When La2Ni4PdSb3 in P-4m2, No. 115 is calculated with r²SCAN, the nearest neighbours (Ni–Sb) is 2.49 Å, the nearest neighbours (Ni–Pd) is 2.54 Å and the nearest neighbours (La–Ni) is 3.33 Å.

When Hf3RuAl3Ge2 in P-62m, No. 189 is calculated with r²SCAN, the nearest neighbours (Ru–Al) is 2.55 Å, the nearest neighbours (Al–Ge) is 2.59 Å and the nearest neighbours (Hf–Ru) is 2.75 Å.

We ran r²SCAN on KPb2IrO6 in Pnnm, No. 58 and found that its nearest neighbours (Ir–O) is 1.93 Å, its nearest neighbours (Pb–O) is 2.35 Å and its nearest neighbours (K–O) is 2.49 Å.

We ran r²SCAN on Y3RhIn2Al3 in P-62m, No. 189 and found that its nearest neighbours (Rh–Al) is 2.72 Å, its nearest neighbours (Y–Rh) is 2.86 Å and its nearest neighbours (In–Al) is 2.87 Å.

We ran r²SCAN on Ti5Co2ZnIn2 in P4/mbm, No. 127 and found that its nearest neighbours (Ti–Co) is 2.38 Å, its nearest neighbours (Ti–Zn) is 2.70 Å and its nearest neighbours (Co–In) is 2.84 Å.

We ran r²SCAN on ThCuIn in F-43m, No. 216 and found that its nearest neighbours (Cu–In) is 2.88 Å and its nearest neighbours (Th–Cu) is 2.88 Å.

We ran r²SCAN on SrPdAl9 in P63/mmc and found that its nearest neighbours (Pd–Al) is 2.57 Å and its nearest neighbours (Sr–Al) is 3.39 Å.

When CaZnIn3 in I4mm, No. 107 is calculated with r²SCAN, the nearest neighbours (Zn–In) is 2.57 Å and the nearest neighbours (Ca–Zn) is 3.43 Å.

When ScGaAl in Immm is calculated with r²SCAN, the nearest neighbours (Ga–Al) is 2.51 Å and the nearest neighbours (Sc–Ga) is 2.98 Å.

When Ni3CuAl4 in P4/mmm is calculated with r²SCAN, the nearest neighbours (Ni–Al) is 2.46 Å and the nearest neighbours (Cu–Al) is 2.56 Å.

When Zn2Sn2Sb3P in C2, No. 5 is calculated with r2SCAN+rVV10, the nearest neighbours (Zn–P) is 2.36 Å, the nearest neighbours (Sn–P) is 2.56 Å and the nearest neighbours (Zn–Sb) is 2.62 Å.

When YCu6Zn6 in Immm, No. 71 is calculated with r²SCAN, the nearest neighbours (Cu–Cu) is 2.43 Å, the nearest neighbours (Cu–Zn) is 2.49 Å, the nearest neighbours (Zn–Zn) is 2.57 Å and the nearest neighbours (Y–Zn) is 2.98 Å.

We ran r²SCAN on NaTaO3 in Cmcm and found that its nearest neighbours (Ta–O) is 1.98 Å and its nearest neighbours (Na–O) is 2.38 Å.

When CaPbCdCl6 in P-31c, No. 163 is calculated with r2SCAN+rVV10, the nearest neighbours (Cd–Cl) is 2.63 Å, the nearest neighbours (Ca–Cl) is 2.72 Å and the nearest neighbours (Pb–Cl) is 2.89 Å.

When AlV4Te8 in F-43m, No. 216 is calculated with r2SCAN+rVV10, the nearest neighbours (Al–Te) is 2.62 Å and the nearest neighbours (V–Te) is 2.67 Å.

When Na2Sn(BO3)2 in R-3, No. 148 is calculated with r²SCAN, the nearest neighbours (B–O) is 1.38 Å, the nearest neighbours (Sn–O) is 2.06 Å and the nearest neighbours (Na–O) is 2.30 Å.

We ran r2SCAN+rVV10 on Ta2NiS4 in P-3m1, No. 164 and found that its nearest neighbours (Ni–S) is 2.38 Å and its nearest neighbours (Ta–S) is 2.46 Å.

We ran r²SCAN on Ba3Zn2Ga4 in P-6m2 and found that its nearest neighbours (Ga–Ga) is 2.54 Å, its nearest neighbours (Zn–Ga) is 2.54 Å, its nearest neighbours (Zn–Zn) is 2.54 Å, its nearest neighbours (Ba–Ga) is 3.60 Å and its nearest neighbours (Ba–Zn) is 3.60 Å.

We ran r²SCAN on Al4SnS7 in Pmn21 and found that its nearest neighbours (Al–S) is 2.19 Å and its nearest neighbours (Sn–S) is 2.67 Å.

When HfZrPt in Fmmm, No. 69 is calculated with r²SCAN, the nearest neighbours (Pt–Pt) is 2.73 Å, the nearest neighbours (Hf–Pt) is 2.79 Å and the nearest neighbours (Zr–Pt) is 2.91 Å.

We ran r²SCAN on Rb6Ti2O7 in P2_1/c, No. 14 and found that its nearest neighbours (Ti–O) is 1.80 Å and its nearest neighbours (Rb–O) is 2.80 Å.

When AcCoH6 in R-3m, No. 166 is calculated with r²SCAN, the nearest neighbours (Co–H) is 1.52 Å and the nearest neighbours (Ac–H) is 2.60 Å.

When RhNb3(PO4)6 in R3 is calculated with r²SCAN, the nearest neighbours (P–O) is 1.49 Å, the nearest neighbours (Nb–O) is 1.94 Å and the nearest neighbours (Rh–O) is 2.00 Å.

When L21 Ni2HfGa is calculated with r²SCAN, the nearest neighbours (Ni–Ga) is 2.61 Å and the nearest neighbours (Ni–Hf) is 2.61 Å.

When LaCo8Si5 in I4/mcm, No. 140 is calculated with r²SCAN, the nearest neighbours (Co–Co) is 2.31 Å, the nearest neighbours (Co–Si) is 2.31 Å and the nearest neighbours (La–Si) is 3.18 Å.

When NiPt in Cmm2 is calculated with r²SCAN, the nearest neighbours (Ni–Ni) is 2.43 Å and the nearest neighbours (Ni–Pt) is 2.48 Å.

When VCo3Zn2 in Cmmm is calculated with r²SCAN, the nearest neighbours (V–Co) is 2.41 Å and the nearest neighbours (Co–Zn) is 2.47 Å.

When Tl2PuSnS4 in P2/m, No. 10 is calculated with r2SCAN+rVV10, the nearest neighbours (Pu–S) is 2.70 Å, the nearest neighbours (Sn–S) is 2.82 Å and the nearest neighbours (Tl–S) is 3.17 Å.

We ran r²SCAN on V3Mn8Ga in P3m1, No. 156 and found that its nearest neighbours (Mn–Mn) is 2.36 Å, its nearest neighbours (V–Mn) is 2.67 Å, its nearest neighbours (Mn–Ga) is 2.74 Å and its nearest neighbours (V–Ga) is 2.78 Å.

We ran r²SCAN on Mg5PtAu4 in P4/mmm and found that its nearest neighbours (Mg–Pt) is 2.74 Å and its nearest neighbours (Mg–Au) is 2.83 Å.

When Hf2NbSe6 in C2/m is calculated with r2SCAN+rVV10, the nearest neighbours (Nb–Se) is 2.61 Å and the nearest neighbours (Hf–Se) is 2.65 Å.

We ran r²SCAN on CaFe3Si2 in P6_3/mmc, No. 194 and found that its nearest neighbours (Fe–Si) is 2.33 Å, its nearest neighbours (Fe–Fe) is 2.47 Å and its nearest neighbours (Ca–Si) is 3.09 Å.